First-principles data

Formula  Space group  Method  Result
Sr2CuAuSb2  P-6m2  r2SCAN+rVV10  Vzz(Sr) -0.29 ×10²¹ V/m²; η of the EFG at Sr 0.00; magnitude of the Sr quadrupole coupling constant 2.11 MHz; highest zero-field quadrupole resonance frequency of the Sr nuclei 0.352 MHz; Vzz(Cu) 6.88 ×10²¹ V/m²; η of the EFG at Cu 0.00
P-4m2 AlInP2(112) [zincblende (110)] on Fd-3m Ge(110), fit 2  -  r2SCAN+rVV10 with HSE06 band edges  valence band step from Ge to AlInP₂ -1.29 eV; conduction band step from Ge to AlInP₂ 0.224 eV
Au7Ge  Fm-3m  DFT-LDA  volume 16.8 Å3/atom
orthorhombic CsFeMoO₅  P2₁2₁2₁, #19  r2SCAN meta-GGA  maximum local magnetic moment 3.47 μ_B; magnetisation μ0M 0.00 T; lowest energy among non-FM spin configurations, referenced to FM -350 meV per magnetic atom